Simulation summary

| Compound | Symmetry | Method | Calculated E_gap [eV] |
|---|---|---|---|
| Ca11ZnSb9 | Iba2 | DFT-HSE06 | 0.00 |
| Li2AuI | Fm-3m | DFT-HSE06 | 0.31 |